Computed values

HgGa$_2$Se$_2$ (space group R-3m) was studied in PBEsol (remark: doubtful: it relaxed to a cell whose proportions differ from the given one's by over 8%; without LO-TO splitting), where its highest-frequency Γ mode without LO–TO splitting equals 305 cm-1. Within r2SCAN, full-Heusler FeCo$_2$Ge (remark: without LO-TO splitting) is found to have a highest-frequency Γ mode without LO–TO splitting of 252 cm-1. Within r2SCAN, Ga7BN8 (space group Cm) (remark: without LO-TO splitting) is found to have a highest-frequency Γ mode without LO–TO splitting of 770 cm-1. Within MACE-MPA-0 (machine-learned potential), CuGa3As2Se2 (space group P-4m2) (remark: without LO-TO splitting) is found to have a highest-frequency Γ mode without LO–TO splitting of 249 cm-1. Within PBEsol, BaMgAg (space group P4/nmm) (remark: without LO-TO splitting) is found to have a highest-frequency Γ mode without LO–TO splitting of 210 cm-1. Au$_2$GeTe$_3$ (space group Cmc2$_1$) (on the lattice of Au2SiTe3) was studied in rVV10 (remark: without LO-TO splitting), where its highest-frequency Γ mode without LO–TO splitting equals 223 cm-1. Within r²SCAN+rVV10, Ba$_2$MgAl$_2$As$_4$ (space group C2/m) (remark: without LO-TO splitting) is found to have a highest-frequency Γ mode without LO–TO splitting of 390 cm-1. Within HSE06+D3(BJ), ZrTiSe$_4$ (space group P2/m) (+3% biaxial strain in the (100) plane) (remark: without LO-TO splitting) is found to have a highest-frequency Γ mode without LO–TO splitting of 290 cm-1. TaW$_6$Mo (space group P4/mmm) was studied in PBEsol (remark: without LO-TO splitting), where its highest-frequency Γ mode without LO–TO splitting equals 236 cm-1. Within r2SCAN, K4BaU3O12 (space group Im-3m) (remark: has imaginary modes; without LO-TO splitting) is found to have a highest-frequency Γ mode without LO–TO splitting of 787 cm-1. Within r2SCAN, CsBiS$_2$ (space group R3m) (remark: without LO-TO splitting) is found to have a highest-frequency Γ mode without LO–TO splitting of 252 cm-1. Mg$_2$Cd$_2$Se$_3$Te (space group R3m) was studied in MACE-MPA-0+D3(BJ) (machine-learned potential) (remark: without LO-TO splitting), where its highest-frequency Γ mode without LO–TO splitting equals 298 cm-1.